compound  space group  system  method  remark  result
Sn2Zn2AsP3  C2, #5  C(P) center, at (0, 0.78, 0.5) on the 2b Wyckoff position  DD-RSH-CAM  -  (0/−1) charge transition level above the VBM 0.02 eV; (0/−1) charge transition level below the CBM 1.44 eV
LaKTe2  R-3m, #166  Sb(Te) center  r2SCAN+rVV10 with HSE06 band edges  -  (0/−1) charge transition level above the VBM 1.01 eV; (0/−1) charge transition level below the CBM 1.19 eV
corundum (Al2O3)  -  Y(Al)-La(Al) pair  PBE0  -  (+2/+1) charge transition level above the VBM 0.83 eV; (+1/0) charge transition level above the VBM 1.32 eV; (0/−1) charge transition level above the VBM 8.33 eV
Zn2MgO3  Imm2, #44  Ho(Zn) center  HSE  4f levels left out  (+1/0) charge transition level above the VBM 3.14 eV; (+1/0) charge transition level below the CBM 0.06 eV
w-AlN  -  V(N) center  DD-RSH-CAM  -  (+3/+2) charge transition level above the VBM 1.45 eV; (+3/+2) charge transition level below the CBM 5.02 eV; (+2/+1) charge transition level above the VBM 1.59 eV; (+2/+1) charge transition level below the CBM 4.88 eV; (+1/0) charge transition level above the VBM 4.91 eV; (+1/0) charge transition level below the CBM 1.56 eV
monoclinic HfO2  P21/c  H on O's site, site 4e at 0.43 0.17 0.66  HSE  -  (+1/0) charge transition level above the VBM 5.25 eV; (+1/0) charge transition level below the CBM 0.47 eV; (0/−1) charge transition level above the VBM 5.41 eV; (0/−1) charge transition level below the CBM 0.31 eV
ZrHfO4  Pc, #7  Sr(Hf)-Mg(Hf) pair, atomically ordered alloy  PBE0  the host may rearrange around Mg_Hf–Sr_Hf(+2); the host may rearrange around Mg_Hf–Sr_Hf(+1)  (+2/+1) charge transition level above the VBM 0.86 eV
Si2ON2  Cmc21, #36  Mn(Si) center  r2SCAN with HSE06 band edges  further charges may be stable  (+1/0) charge transition level above the VBM 1.56 eV; (+1/0) charge transition level below the CBM 5.04 eV; (0/−1) charge transition level above the VBM 2.66 eV; (0/−1) charge transition level below the CBM 3.95 eV; (−1/−2) charge transition level above the VBM 4.15 eV; (−1/−2) charge transition level below the CBM 2.46 eV